First-principles data

Within r²SCAN+U+rVV10, Cu3O2(AsF6) [C2/m] is found to have an average Cu Bader charge of 1.08 e, an average As Bader charge of 3.23 e, an average O Bader charge of -1.12 e and an average F Bader charge of -0.71 e.
Within r²SCAN+rVV10, the (1-11) surface of Cu2HgSnTe2S2 [P1] (remark: may be polar) is found to have a surface energy σ of 0.46 J m⁻².
Within r²SCAN, WRu3 [P6_3/mmc] is found to have a Drude plasma energy ħΩ_p of 5.35 eV, a root mean square (RMS) electron velocity on the Fermi surface of 3.92 ×10⁵ m/s, a ρ_0 × λ of 7.34 ×10⁻¹⁶ Ω m², a smallest intraband plasma frequency of 4.73 eV, an ω_p,max of 6.41 eV and a ρλ product along the best axis of 4.96 ×10⁻¹⁶ Ω m².
Within r²SCAN, Sc2Co3Si [R-3m] is found to have a lightness in the CIE L*a*b* color space of 79, an a* (CIELAB colour) of 2, a color parameter b* of 4 and a C*_ab of 5.